HSE06+BSE predicts that RhC$_6$N$_6$H$_3$ (P$\bar{3}$1m, trigonal) (under biaxial strain of +2.4% in the (0001) plane, other dimensions fixed) has an optical gap (lowest bright exciton) of 5.941 eV and an index of refraction at 589 nm (excitons included) of 1.750.
HSE06+BSE gives Na$_2$LiRhCl$_6$ (R3, rhombohedral) an optical gap (lowest bright exciton) of 2.949 eV.
HSE06+BSE predicts that LiCoC$_4$O$_4$ (P$\bar{4}$3m, cubic) (at 6 GPa) has an optical gap (lowest bright exciton) of 3.135 eV and an index of refraction at 589 nm (excitons included) of 1.867.
HSE06+BSE gives CoAlCl$_6$ (C2/m, monoclinic) an optical gap (lowest bright exciton) of 2.902 eV.